crystal & space group & functional & conventional cell volume [Å³] & number of atoms in the cell & volume per atom [Å³] \\
\hline
Ti2AlSi2 & P4/mbm & r²SCAN & 148.3 & 10 & 14.83 \\